Simulation summary

tetragonal Mn6FeNi7 [P4/mmm]; DFT-PBE; unit-cell volume: 172.5 Å³; number of atoms in the cell: 14; volume per atom: 12.32 Å³
orthorhombic Ni2AlB2 [Cmmm]; DFT (r2SCAN); unit cell volume: 91.30 Å³; number of atoms in the cell: 10; volume per atom: 9.130 Å³
PbCl4 [I-43m]; DFT-PBE; cell volume V (10 atoms): 539.6 Å³
monoclinic ordered PbSe0.8Te0.2 [C2/m]; DFT-PBEsol; unit cell volume: 584.3 Å³; number of atoms in the cell: 20; volume per atom: 29.22 Å³